Calculated properties

1. K₃FeO₃ (space group #12): r2SCAN+U E(VB) − E(VB−1) in the spin channel of the valence-band maximum 0.23 eV
2. La18Ni12O41 (space group Cm): r2SCAN+U E(VB) − E(VB−1) in the spin channel of the valence-band maximum 0.00 eV
3. Na₂MnGe₂S₆ (space group #9): r2SCAN E(VB) − E(VB−1) in the spin channel of the valence-band maximum 0.00 eV
4. FeZrI₆ (space group #162): r2SCAN+U+rVV10 E(VB) − E(VB−1) in the spin channel of the valence-band maximum 0.12 eV